Formula & Symmetry & Functional & Calculated energy band gap [eV] \\
\hline
Cs2GeBr6 & Fm-3m & HSE06 & 1.80 \\